Calculated properties

r2SCAN+rVV10 run on cubic PtSn2(111) on a MAX-phase Ti2AlN(0001) substrate finished: work of separation = 2.95 J/m², shortest distance across = 2.67 Å, contact potential = -0.55 eV
r2SCAN+rVV10 run on R3m Sb2TeSe2(0001) on I-42d CuAlTe2(110) finished: work of separation = 0.16 J/m², shortest distance across = 3.08 Å, interface dipole = -0.47 eV